Crystal, Symmetry, Theory, Result
CaAgBiTe3, P21/m, r²SCAN+rVV10, 4d orbital population per Ag atom (occupied states) 9.9; centroid of the occupied Ag 4d PDOS (E_VBM = 0) -4.22 eV; 6s orbital population per Bi atom (occupied states) 2.0; centroid of the occupied Bi 6s PDOS (E_VBM = 0) -10.90 eV; 6p orbital population per Bi atom (occupied states) 2.5; 5s orbital population per Te atom (occupied states) 1.9
CaMg(HAsO4)2·2H2O, P-1, r²SCAN+rVV10, average net Bader charge per Ca atom 1.65 e; average net Bader charge per Mg atom 1.78 e; average net Bader charge per H atom 0.64 e; average net Bader charge per As atom 2.84 e; average net Bader charge per O atom -1.29 e
Ga2Hf2O7, C2/m, r²SCAN+rVV10, m_h* (harmonic average over directions) 1.719 m_e
La4RhIrAu2, P2/m, r²SCAN, real permittivity ε′ at 633 nm -7.7; imaginary part of the relative permittivity at 633 nm 19